Simulation summary

| Crystal | Symmetry | Case | Functional | Remark | Work function φ [eV] |
|---|---|---|---|---|---|
| Fe3Pt | Immm | (015) surface | r2SCAN | - | 4.32 |
| MoFe2 Laves phase | P63/mmc | (0001) surface, ending in Mo over 3 Fe | r2SCAN | - | 3.97 |
| A15 Mo$_{3}$Pt | - | (1 1 1) slab, terminated by 3 Mo over Pt | r2SCAN | - | 4.27 |
| PuPd$_{2}$Si$_{2}$ | I4/mmm, #139 | (1 0 0) slab, t$_{film}$ = 4.0 Å | TASK | not the ground state | 3.81 |
| Ho2NiSn6 | Cmmm | (001) surface, ending in NiSn4 over Ho2Sn2 | r2SCAN | - | 4.63 |
| SrIrSi | P4/nmm, #129 | (1 0 0) slab, t$_{film}$ = 10.2 Å | HSE06 | - | 3.19 |
| MgScAu$_{2}$Si$_{2}$ | P$\bar{6}$m2, #187 | (11$\bar{2}$0) slab, t$_{film}$ = 8.4 Å | optB88-vdW | - | 4.55 |
| Sr$_{5}$Ga$_{2}$ | C2/c, #15 | (0 0 1) slab, t$_{film}$ = 12.1 Å | r2SCAN+SOC | - | 2.77 |
| L21 Co$_{2}$FeAl | - | (1 1 0) slab, terminated by Co$_{2}$FeAl over Co$_{2}$FeAl | r2SCAN | - | 4.77 |
| ScRe2 | P63/mmc | (10-11) surface, ending in ScRe over Sc | r2SCAN | - | 3.39 |
| DyTaB4 | P6/mmm | (10-13) surface | r2SCAN | - | 3.19 |
| Sc$_{2}$Hf$_{3}$BP$_{3}$ | P6$_{3}$/mcm, #193 | (0001) slab | PBEsol | - | 2.90 |
| SrAl | - | (10$\bar{1}$0)-oriented film, thickness of about 12 Å, with substitution of the outermost Al by In | HISS+SOC | - | 2.92 |
| PdGa$_{5}$ | I4/mcm, #140 | (1 0 1) slab, terminated by 3 Ga over Ga | r2SCAN | - | 4.24 |
| LuCoC2 | Amm2 | (100) surface, ending in half a plane of Lu over CoC2 | r2SCAN | - | 2.28 |
| Ni$_{2}$GaGe$_{2}$ | Pmmn, #59 | (1 0 0) slab, t$_{film}$ = 4.0 Å | r2SCAN+rVV10 | - | 4.74 |